| Crystal | Space group | Theory | Result |
|---|---|---|---|
| HfNi₄Au | F4̄3m | PET-OMat-S (machine-learned potential) | unit-cell volume 314.3 Å³; number of atoms in the cell 24 |
| CeAu2Cl6 | C2/c | r2SCAN+rVV10 | unit-cell volume 968.8 Å³; number of formula units Z 4 |
| Y2C | Fd-3m | r²SCAN | unit-cell volume 1107 Å³; number of formula units Z 16; volume per atom 23.07 Å³ |
| Cu₄ZnCdGe₂Se₈ | Amm2 | AM05 | unit-cell volume 713.4 Å³; number of formula units Z 2; volume per atom 22.29 Å³ |
| NaMg2InSe4 | Ama2 | GGA-PBEsol | unit-cell volume (Z = 4) 898.2 Å³ |
| Ga₅PAs₄ | I4̄m2 | rev-vdW-DF2 | unit-cell volume 463.7 Å³; number of atoms in the cell 20 |
| InGaPSb | P4̄m2 | GGA-PBEsol | unit-cell volume 214.9 Å³; number of atoms in the cell 8; volume per atom 26.86 Å³ |
| Pd₄Pt₂AlIn | I4/mmm | GGA-PBEsol | unit-cell volume 241.0 Å³; number of atoms in the cell 16 |
| B2 TiRu | Pm3̄m | optB86b-vdW | unit-cell volume (2 atoms) 28.68 Å³ |
| orthorhombic platinum monosilicide | Pnma | r2SCANh | unit-cell volume (Z = 4) 119.6 Å³ |
| Ga₂S₂Se | Imm2 | BEEF-vdW | unit-cell volume (10 atoms) 239.8 Å³ |
| Ta₆C₂N | P3̄1m | r2SCAN+rVV10 | unit-cell volume (Z = 1) 121.5 Å³; volume per atom 13.50 Å³ |